DFT results

formula & symmetry & method & G [GPa] & modulus of elasticity in tension [GPa] & Poisson coefficient & ρ_calc [g/cc] & modulus of hydrostatic compression [GPa] & elastic anisotropy (universal index) \\
\hline
Sc3Hf & Pmm2, No. 25 & r2SCAN meta-GGA & 40.3 & 101 & 0.25 & 5.44 & 67.0 & 0.03 \\